Simulation summary

Mn2O(BO3) (space group P21/c), (11-1) surface, ending in O over OB, from the bulk band edges; r2SCAN+U; valence band maximum below the vacuum level 5.20 eV
TbYO2(OH)2 (space group Pm); r2SCAN shifted to the HSE06 gap; RI (λ = 589 nm, ⊥ ab plane) 1.82; refractive index nb at 589 nm 1.87; na(589 nm) 1.88
Cd₅Al₂ (space group I4/mmm), at 2.5 GPa; HSE06 hybrid DFT; volume 20.6 A^3/atom
Y4PtIn12 (space group Im-3m); r2SCAN meta-GGA; electronic DOS at the Fermi energy 0.22 per eV per atom
SeO₂ (space group Pmc2₁), +2% biaxial strain in the (010) plane; rev-vdW-DF2 (remark: doubtful: it relaxed to a cell whose proportions differ from the given one's by over 8%); photon energy at which the absorption coefficient reaches 10 μm⁻¹ 3.724 eV; optical reflectance for 589 nm light 16.42 %; real part of the complex refractive index at 589 nm 2.363; k at 589 nm 0.000; real part of the complex refractive index at 193 nm 1.750; k at 193 nm 1.533 [observed: unstrained SeO2 (P42/mbc): refractive index = 1.76 (at 589 nm)]
HfZrSnS₆ (space group P312), on the lattice of HfZrSnSe6; r2SCAN+D3(BJ); lowest q = 0 optical phonon frequency ν_opt (minus sign if imaginary) 40.73 1/cm
Ba₆P₂NBr₃ (space group C2/m); r2SCAN+rVV10; energy offset between the first and second valence bands 0.00 eV
Sr₂Ag₃Al (space group Cm); r2SCAN meta-GGA; width of the hyperbolic frequency range 0.00 eV; interband ε2 averaged over 800–2500 nm 43